First-principles data

According to DFT (PBEsol), monoclinic Ba$_{4}$SrMg$_{3}$Si$_{4}$ (space group No. 6) has a volume of the conventional unit cell (Z = 1) of 344.1 Å³ and a volume per atom of 28.68 Å³.
At the rev-vdW-DF2 level, hcp Sc shows a volume of the conventional unit cell of 47.78 Å³, a number of atoms in the cell of 2 and a volume per atom of 23.89 Å³.
At the DFT (PBEsol) level, rhombohedral InGaS$_{3}$ (space group No. 155) shows a volume of the conventional unit cell (hexagonal axes, 30 atoms) of 597.7 Å³.
According to r2SCAN+rVV10, cubic Cs$_{3}$Pb$_{4}$Cl$_{12}$ (space group No. 204) has a volume of the conventional unit cell (38 atoms) of 1360 Å³.
At the PET-OMat-S (machine-learned potential) level, rhombohedral PbSi$_{4}$C$_{5}$ (space group No. 160) shows a volume of the conventional unit cell (hexagonal axes) of 357.7 Å³ and a number of atoms in the cell of 30.
At the HSE06 hybrid DFT level, rhombohedral Ra$_{4}$ZrTi$_{2}$SnO$_{12}$ (space group No. 166) shows a volume of the conventional unit cell (hexagonal axes, Z = 3) of 834.0 Å³.
According to PBEsol+U, monoclinic Pd$_{3}$Ag$_{2}$AuO$_{6}$ (space group No. 10) has a volume of the conventional unit cell (12 atoms) of 161.3 Å³ and a volume per atom of 13.44 Å³.
According to r2SCAN+rVV10, Cs3Rb (space group R-3m) has a volume of the conventional unit cell (hexagonal axes) of 1336 Å³, a number of formula units Z of 3 and a volume per atom of 111.3 Å³.
At the WC level, orthorhombic YAgSTe (space group No. 25) shows a volume of the conventional unit cell (Z = 1) of 98.53 Å³.
According to r2SCAN+SOC, CrB-type ScSi (space group Cmcm) has a volume of the conventional unit cell of 144.7 Å³ and a number of formula units Z of 4.
According to r2SCAN meta-GGA, hexagonal Mn$_{5}$Si$_{3}$C (space group No. 193) has a volume of the conventional unit cell of 203.9 Å³, a number of formula units Z of 2 and a volume per atom of 11.33 Å³.
According to r2SCAN meta-GGA, Sr2LuYAl2Ti2O12 (space group P1) has a volume of the conventional unit cell of 219.0 Å³ and a number of atoms in the cell of 20.